| compound | space group | system | theory | remark | result |
|---|---|---|---|---|---|
| Re2O4Cl5 | P-1 | - | r2SCAN+rVV10 | - | avg. Bader charge (Re) 2.56 e; avg. Bader charge (O) -0.77 e; avg. Bader charge (Cl) -0.41 e |
| monoclinic Sr2LaAgTe4 | P2/m | - | r2SCAN+rVV10 | - | mh* along b 0.28 mₑ; mh* along [101] 0.73 mₑ; mh* along [10−1] 6.3 mₑ |
| Ni3Sn2As2 | R-3m | - | r2SCAN meta-GGA | - | Ni 3d PDOS at EF (states/eV/Ni atom) 0.79; Sn 5s PDOS at EF (states/eV/Sn atom) 0.11; Sn 5p PDOS at EF (states/eV/Sn atom) 0.27; As 4s PDOS at EF (states/eV/As atom) 0.011; As 4p PDOS at EF (states/eV/As atom) 0.52 |
| monoclinic ZnZrNb2O8 | P2 | - | r2SCAN meta-GGA | - | εs 33 |
| hexagonal LiBaP | P6_3/mmc | - | r2SCAN with spin–orbit coupling | - | intrinsic a-axis conductivity normalised by the relaxation time τ at 900 K 0.0032 ×10¹⁸ per Ω m s; undoped electrical conductivity over relaxation time along the c axis at 900 K 0.0026 ×10¹⁸ per Ω m s |
| CoGe2 | P42/mnm | +1% biaxial strain in the (001) plane | HSEsol+SOC | - | cell volume per atom 16 A^3/atom |
| Fm-3m GeTe(100) on Pm-3m BaZrO3(100), fit 3 | - | - | r2SCAN+rVV10 | - | work of separation 0.656 J/m²; smallest cross-interface atomic separation 1.80 Å; interfacial dipole shift 2.04 eV |
| tetragonal Sc2Ti2Sn2N | I4/mmm | - | r2SCAN meta-GGA | - | minimum titanium–nitrogen bond distance d_min 2.09 Å; minimum scandium–nitrogen bond distance d_min 2.28 Å; minimum scandium–tin bond distance d_min 2.96 Å |
| cubic RhBi4 | Ia-3d | - | r2SCAN+DMFT at 600 K with a fixed double counting | - | magnetic-ion share of the DMFT DOS at the gap edge where that share is smaller (0 if gapless or if a wide band sets the gap) 0.00 % |
| tetragonal Cu2InBSe4 | I-4 | - | r2SCAN meta-GGA | - | effective e33 along the optimum direction 0.15 C m⁻²; longitudinal d_max 1.8 pC/N; maximum shear piezoelectric response d_shear 4.0 pC/N; absolute value of the hydrostatic piezoelectric charge coefficient 0.0 pC/N; longitudinal g_max 17.4 mV m/N; highest thickness coupling coefficient k_t² 0.2 % |
| CaTaAs2 | R-3m | Ba substituting for Ca, 1 in 7 | SOGGA11 | doubtful: it includes the strain energy of another functional's geometry | substitution energy 0.5 eV |
| monoclinic (NH4)(N3O4) | P2_1/c | - | r2SCAN+rVV10 | - | mean Bader basin volume V_Bader of N 9.8 Å3; mean Bader basin volume V_Bader of H 2.5 Å3; mean Bader basin volume V_Bader of O 14.3 Å3 |
| orthorhombic Mg2SiO4 (101) with a tetragonal Ba2ZnN2 (001) overlayer | - | - | r2SCAN+rVV10 | - | work of separation 1.77 J/m²; smallest cross-interface atomic separation 1.95 Å; interfacial dipole shift -0.05 eV |
| triclinic BaGeB2S6 | P1 | - | r2SCAN meta-GGA | signs depend on the cell's orientation | r62 Pockels coefficient -0.65 pm/V; r63 Pockels coefficient 0.48 pm/V; r42 Pockels coefficient 0.48 pm/V; r41 Pockels coefficient 0.46 pm/V; r52 Pockels coefficient 0.44 pm/V; r23 Pockels coefficient 0.09 pm/V |
| monoclinic Ga2AlIrO6(100) surface | P2_1/m | - | r2SCAN meta-GGA | - | E_vac − E_VBM 4.8 eV |
| tetragonal Mg4RhZn3 | P4/mmm | - | r2SCAN meta-GGA | - | unscreened Drude plasma frequency ħω_p 6.55 eV; minimum principal-axis bare plasma energy ħω_p,min 6.27 eV; lowest plasmon energy 12.60 eV; plasmonic figure of merit −ε′/ε″ at 633 nm 1.5; percentage of solar radiation absorbed by an opaque slab 22 %; visible light transmittance of a 10 nm film 24 % |
| cuspidine (Ca4Si2O7F2) | - | - | r2SCAN meta-GGA | - | incompressibility 94 GPa |
| orthorhombic Ba(H2Se)(SeH)2 | Pmc2_1 | - | r2SCAN+rVV10 shifted to the HSE06 gap | - | refractive index for 589 nm light polarised parallel to the a-axis 2.15; refractive index along the b axis at 589 nm 2.22; refractive index along the c axis at 589 nm 2.04 |
| LaYGeSe | R3m | - | r2SCAN+rVV10 | - | plasma energy ħω_p 1.69 eV; rms band velocity at the Fermi level 4.61 ×10⁵ m/s; product of electrical resistivity ρ and carrier mean free path λ 84.0 ×10⁻¹⁶ Ω m²; minimum plasma energy ħω_p 1.52 eV; maximum Drude plasma frequency 1.76 eV; best-axis ρλ 77.2 ×10⁻¹⁶ Ω m² |
| P4ON6 | Pnnm | interstitial H | HSE06 hybrid DFT | - | E(1+/1-) - E_VBM 3.25 eV; E_CBM - E(1+/1-) 2.77 eV |
| monoclinic RbTlHfSe3 | P2_1/m | - | r2SCAN+rVV10 | - | energy per unit area required to peel a layer from the bulk 24.9 meV/Å²; energy cost per atom of exfoliating a layer 69 meV atom⁻¹; monolayer ionization potential 4.86 eV |
| cubic Sr2CdH6 | Fm-3m | - | DFT (PBEsol) | - | formation energy -0.3 eV/atom |
| Pd(NO3)2 | P21/c | at 300 K | r2SCAN+rVV10 | - | cubic anharmonicity of the forces at classical thermal amplitudes as a percentage of the harmonic term 12 |
| Fm-3m Ca(100) on Pnma Ba3GeO(010) | - | - | r2SCAN+rVV10 | this method failed a lab check: work of separation | work of separation 0.86 J/m² |